DFT results

Hf2Ga2Al3 in C2/m; r²SCAN; colour CIELAB (L*) 77; colour CIELAB (a*) 0.00; colour CIELAB (b*) -2; colour CIELAB (C*) 2
Sc2CrB6 in Pbam, No. 55; r²SCAN; colour CIELAB (L*) 73; colour CIELAB (a*) 1; colour CIELAB (b*) -1; colour CIELAB (C*) 2